{"compound": "Rb3RuOF5", "space_group": "I4mm", "method": "r²SCAN", "E(VB) − E(VB−1) in the spin channel of the valence-band maximum [eV]": 0.36}
{"compound": "C13H16ClCuN3O3", "space_group": "P-1", "method": "r2SCAN+rVV10", "E(VB) − E(VB−1) in the spin channel of the valence-band maximum [eV]": 0.12}
{"compound": "Na3Cr(PO4)2", "space_group": "C2/m", "method": "r2SCAN+U", "E(VB) − E(VB−1) in the spin channel of the valence-band maximum [eV]": 0.17}
{"compound": "monoclinic sodium cerium indium chloride (NaCeIn₂Cl₆)", "space_group": "C2/m, no. 12", "method": "r2SCAN+U", "E(VB) − E(VB−1) in the spin channel of the valence-band maximum [eV]": 1.00, "energy distance to the opposite-spin VBM [eV]": 1.01}
{"compound": "rhombohedral calcium bismuth gallium oxide (CaBiGa₂O₆)", "space_group": "R3, no. 146", "method": "r²SCAN", "E(VB) − E(VB−1) in the spin channel of the valence-band maximum [eV]": 0.84}
{"compound": "monoclinic strontium manganese molybdenum oxide (Sr₂MnMoO₆)", "space_group": "C2/c, no. 15", "method": "r2SCAN+U", "E(VB) − E(VB−1) in the spin channel of the valence-band maximum [eV]": 0.00}
{"compound": "MgFe2I8", "space_group": "C2/m", "method": "r2SCAN+U+rVV10", "E(VB) − E(VB−1) in the spin channel of the valence-band maximum [eV]": 0.00}
{"compound": "orthorhombic cesium vanadium fluoride (Cs₂VF₆)", "space_group": "Cmcm, no. 63", "method": "r2SCAN+U", "E(VB) − E(VB−1) in the spin channel of the valence-band maximum [eV]": 0.00, "energy distance to the opposite-spin VBM [eV]": 2.54}
{"compound": "tetragonal niobium vanadium oxide (Nb₂VO₆)", "space_group": "P4₂/mnm, no. 136", "method": "r2SCAN+U", "E(VB) − E(VB−1) in the spin channel of the valence-band maximum [eV]": 0.04}
{"compound": "orthorhombic strontium dysprosium copper oxide (SrDy₂CuO₅)", "space_group": "Pnma, no. 62", "method": "r²SCAN", "E(VB) − E(VB−1) in the spin channel of the valence-band maximum [eV]": 0.00}
{"compound": "monoclinic Mn₄O(PO₄)₂", "space_group": "P2₁/c, no. 14", "method": "r2SCAN+U", "E(VB) − E(VB−1) in the spin channel of the valence-band maximum [eV]": 0.00}
{"compound": "orthorhombic strontium silver neptunium sulfide (Sr₂AgNpS₅)", "space_group": "Cmc2₁, no. 36", "method": "r²SCAN", "E(VB) − E(VB−1) in the spin channel of the valence-band maximum [eV]": 0.11}